Simulation summary

Q: What does PET-OMAD-S (machine-learned potential) give for Nb4GaC2P in P-6m2?
A: The single-crystal elastic constant C44 is 147.8 GPa, the Poisson's ratio ν_H in the Hill approximation is 0.258, the longitudinal acoustic velocity (polycrystalline average) is 6.620 km/s, the isotropic aggregate V_S is 3.780 km/s and the θ_D^el is 521.0 K.

Task: estimate the PET-OMAD-S (machine-learned potential) result for Li2BaP2 in I4/mmm.
Answer: single-crystal elastic constant C44 45.97 GPa, Poisson's ratio ν_H in the Hill approximation 0.103, longitudinal acoustic velocity (polycrystalline average) 5.340 km/s, isotropic aggregate V_S 3.551 km/s and θ_D^el 431.1 K

Task: estimate the MACE-MPA-0 (machine-learned potential) result for Be5 Mg1 S4 Te2 in P3m1.
Answer: single-crystal elastic constant C44 28.19 GPa, Poisson's ratio ν_H in the Hill approximation 0.287, longitudinal acoustic velocity (polycrystalline average) 5.800 km/s, isotropic aggregate V_S 3.170 km/s and θ_D^el 395.7 K

Task: estimate the PET-OMat-S (machine-learned potential) result for the Sr-Mg-In compound Sr5MgIn4 in P4/mmm (remark: doubtful: it relaxed to a cell whose proportions differ from the given one's by over 8%).
Answer: single-crystal elastic constant C44 26.75 GPa and Poisson's ratio ν_H in the Hill approximation 0.218

Task: estimate the PBEsol result for ordered Sn0.5Ge0.5Se in P4/mmm.
Answer: single-crystal elastic constant C44 23.02 GPa, Poisson's ratio ν_H in the Hill approximation 0.236, longitudinal acoustic velocity (polycrystalline average) 4.296 km/s, isotropic aggregate V_S 2.526 km/s and θ_D^el 289.0 K

Q: What does MACE-MPA-0 (machine-learned potential) give for CaNiGa6 in P4/mmm?
A: The single-crystal elastic constant C44 is 29.39 GPa, the Poisson's ratio ν_H in the Hill approximation is 0.283, the longitudinal acoustic velocity (polycrystalline average) is 4.144 km/s, the isotropic aggregate V_S is 2.281 km/s and the θ_D^el is 286.3 K.

Task: estimate the PET-OMat-S (machine-learned potential) result for BaZrV2O8 in P-3m1.
Answer: single-crystal elastic constant C44 27.22 GPa, Poisson's ratio ν_H in the Hill approximation 0.311, longitudinal acoustic velocity (polycrystalline average) 5.218 km/s, isotropic aggregate V_S 2.730 km/s and θ_D^el 350.5 K

Task: estimate the PET-OMat-S (machine-learned potential) result for the lithium aluminum sulfide LiAlS2 in I-42d.
Answer: single-crystal elastic constant C44 35.59 GPa, Poisson's ratio ν_H in the Hill approximation 0.276, longitudinal acoustic velocity (polycrystalline average) 6.199 km/s, isotropic aggregate V_S 3.447 km/s and θ_D^el 420.4 K

Task: estimate the MACE-MPA-0 (machine-learned potential) result for Ca1 O2 S1 Sn1 in P4mm.
Answer: single-crystal elastic constant C44 24.95 GPa, Poisson's ratio ν_H in the Hill approximation 0.285, longitudinal acoustic velocity (polycrystalline average) 5.511 km/s, isotropic aggregate V_S 3.023 km/s and θ_D^el 387.1 K

Task: estimate the HSE06 result for the Ru-Rh-Cd-Sn compound RuRhCdSn in F-43m.
Answer: single-crystal elastic constant C44 98.78 GPa, Poisson's ratio ν_H in the Hill approximation 0.294, longitudinal acoustic velocity (polycrystalline average) 5.192 km/s, isotropic aggregate V_S 2.803 km/s and θ_D^el 369.0 K

Q: What does SevenNet-l3i5 (machine-learned potential) give for CaCoPH in R-3m?
A: The single-crystal elastic constant C44 is 30.02 GPa, the Poisson's ratio ν_H in the Hill approximation is 0.341, the longitudinal acoustic velocity (polycrystalline average) is 5.601 km/s, the isotropic aggregate V_S is 2.750 km/s and the θ_D^el is 373.8 K.

Task: estimate the BEEF-vdW result for Pd3Al in Pm-3m (on the lattice of Pd3Sn).
Answer: single-crystal elastic constant C44 46.60 GPa, Poisson's ratio ν_H in the Hill approximation 0.335, longitudinal acoustic velocity (polycrystalline average) 3.810 km/s, isotropic aggregate V_S 1.898 km/s and θ_D^el 247.2 K

Task: estimate the SevenNet-0 (machine-learned potential) result for BaAu2GaGe in I-4m2.
Answer: single-crystal elastic constant C44 18.08 GPa and Poisson's ratio ν_H in the Hill approximation 0.390

Task: estimate the r²SCAN result for the Ca-Ag compound CaAg in Pm-3m.
Answer: single-crystal elastic constant C44 19.14 GPa, Poisson's ratio ν_H in the Hill approximation 0.315, longitudinal acoustic velocity (polycrystalline average) 3.589 km/s, isotropic aggregate V_S 1.864 km/s and θ_D^el 212.3 K

Task: estimate the PET-OMat-S (machine-learned potential) result for the Ca-Ti-Pt compound CaTi2Pt2 in I4/mmm.
Answer: single-crystal elastic constant C44 34.14 GPa, Poisson's ratio ν_H in the Hill approximation 0.352, longitudinal acoustic velocity (polycrystalline average) 4.261 km/s, isotropic aggregate V_S 2.035 km/s and θ_D^el 249.4 K

Q: What does PET-OMAD-S+D3(BJ) (machine-learned potential) give for the scandium silver indium oxide ScAg2InO4 in P-3m1?
A: The single-crystal elastic constant C44 is 2.96 GPa and the Poisson's ratio ν_H in the Hill approximation is 0.411.

Q: What does PET-OMAD-S (machine-learned potential) give for the strontium calcium oxide Sr2CaO3 in P-3m1?
A: The single-crystal elastic constant C44 is 64.49 GPa, the Poisson's ratio ν_H in the Hill approximation is 0.239, the longitudinal acoustic velocity (polycrystalline average) is 6.150 km/s, the isotropic aggregate V_S is 3.603 km/s and the θ_D^el is 475.1 K.

Task: estimate the PET-OMAD-S (machine-learned potential) result for the sodium tantalum nitride NaTaN2 in I-42d.
Answer: single-crystal elastic constant C44 44.23 GPa, Poisson's ratio ν_H in the Hill approximation 0.280, longitudinal acoustic velocity (polycrystalline average) 4.296 km/s, isotropic aggregate V_S 2.374 km/s and θ_D^el 315.3 K

Task: estimate the PET-OMat-S (machine-learned potential) result for the Ru-Co-Ni compound Ru2Co2Ni in I4mm.
Answer: single-crystal elastic constant C44 172.9 GPa, Poisson's ratio ν_H in the Hill approximation 0.248, longitudinal acoustic velocity (polycrystalline average) 5.861 km/s, isotropic aggregate V_S 3.391 km/s and θ_D^el 490.3 K

Task: estimate the PET-OMAD-S+D3(BJ) (machine-learned potential) result for the cadmium mercury sulfide Cd6HgS7 in R3m.
Answer: single-crystal elastic constant C44 13.12 GPa, Poisson's ratio ν_H in the Hill approximation 0.392, longitudinal acoustic velocity (polycrystalline average) 3.963 km/s, isotropic aggregate V_S 1.672 km/s and θ_D^el 194.8 K

Q: What does PET-OMAD-S (machine-learned potential) give for C5 Nb2 Si3 in R3m?
A: The single-crystal elastic constant C44 is 21.98 GPa and the Poisson's ratio ν_H in the Hill approximation is 0.356.

Q: What does SevenNet-0 (machine-learned potential) give for the Ni-Rh-Zn compound NiRh2Zn3 in P4/mmm?
A: The single-crystal elastic constant C44 is 80.76 GPa, the Poisson's ratio ν_H in the Hill approximation is 0.356, the longitudinal acoustic velocity (polycrystalline average) is 5.150 km/s, the isotropic aggregate V_S is 2.434 km/s and the θ_D^el is 342.8 K.

Q: What does PET-OMat-S (machine-learned potential) give for Nb4Al2CN in P-31m?
A: The single-crystal elastic constant C44 is 124.8 GPa, the Poisson's ratio ν_H in the Hill approximation is 0.264, the longitudinal acoustic velocity (polycrystalline average) is 6.728 km/s, the isotropic aggregate V_S is 3.810 km/s and the θ_D^el is 515.3 K.

Q: What does PET-OMat-S (machine-learned potential) give for Sn3MgSe2Te2 in R3m?
A: The single-crystal elastic constant C44 is 15.56 GPa, the Poisson's ratio ν_H in the Hill approximation is 0.315, the longitudinal acoustic velocity (polycrystalline average) is 2.980 km/s, the isotropic aggregate V_S is 1.549 km/s and the θ_D^el is 168.0 K.

Q: What does PET-OMAD-S (machine-learned potential) give for Hg4BeSeTe4 in R3m?
A: The single-crystal elastic constant C44 is 11.97 GPa, the Poisson's ratio ν_H in the Hill approximation is 0.365, the longitudinal acoustic velocity (polycrystalline average) is 2.872 km/s, the isotropic aggregate V_S is 1.325 km/s and the θ_D^el is 141.7 K.

Q: What does PET-OMat-S+D3(BJ) (machine-learned potential) give for the cesium silver arsenide Cs5AgAs2 in R-3m?
A: The single-crystal elastic constant C44 is 4.07 GPa, the Poisson's ratio ν_H in the Hill approximation is 0.317, the longitudinal acoustic velocity (polycrystalline average) is 2.208 km/s, the isotropic aggregate V_S is 1.144 km/s and the θ_D^el is 111.6 K.

Task: estimate the MACE-MPA-0 (machine-learned potential) result for Mg3Al2O6 in R3m.
Answer: single-crystal elastic constant C44 49.06 GPa, Poisson's ratio ν_H in the Hill approximation 0.365, longitudinal acoustic velocity (polycrystalline average) 8.379 km/s, isotropic aggregate V_S 3.864 km/s and θ_D^el 583.6 K

Q: What does rigid-ion Morse (force field) give for Mg6ZnO7 in I4/mmm?
A: The single-crystal elastic constant C44 is 107.4 GPa, the Poisson's ratio ν_H in the Hill approximation is 0.250, the longitudinal acoustic velocity (polycrystalline average) is 8.710 km/s, the isotropic aggregate V_S is 5.026 km/s and the θ_D^el is 785.5 K.

Q: What does GFN1-xTB (tight binding) give for Al3 Ga1 P3 Sb1 in R3m?
A: The single-crystal elastic constant C44 is 26.10 GPa, the Poisson's ratio ν_H in the Hill approximation is 0.314, the empirical Vickers hardness estimate is 4.559 GPa, the longitudinal acoustic velocity (polycrystalline average) is 5.743 km/s, the isotropic aggregate V_S is 2.991 km/s and the θ_D^el is 353.1 K.

Q: What does MACE-MPA-0 (machine-learned potential) give for the erbium titanium nitride ErTi3N4 in P63/mmc?
A: The single-crystal elastic constant C44 is 162.7 GPa, the Poisson's ratio ν_H in the Hill approximation is 0.228, the longitudinal acoustic velocity (polycrystalline average) is 7.810 km/s, the isotropic aggregate V_S is 4.636 km/s and the θ_D^el is 699.0 K.

Q: What does EAM (force field) give for AlW4Mo5 in P4/mmm?
A: The single-crystal elastic constant C44 is 107.5 GPa, the Poisson's ratio ν_H in the Hill approximation is 0.297, the longitudinal acoustic velocity (polycrystalline average) is 5.509 km/s, the isotropic aggregate V_S is 2.962 km/s and the θ_D^el is 390.9 K.

Q: What does MACE-MPA-0 (machine-learned potential) give for ScZrTi2As2 in I4mm?
A: The single-crystal elastic constant C44 is 74.50 GPa, the Poisson's ratio ν_H in the Hill approximation is 0.278, the longitudinal acoustic velocity (polycrystalline average) is 6.272 km/s, the isotropic aggregate V_S is 3.480 km/s and the θ_D^el is 443.5 K.